Simulation summary

Calculations on ordered Bi4Te0.5Se2.5 [P2/m] with HSE06 (remark: doubtful: it includes the strain energy of another functional's geometry) yield an energy of mixing from Bi4Te3 and Bi4Se3 in the R-3m structure of 15.18 meV/atom.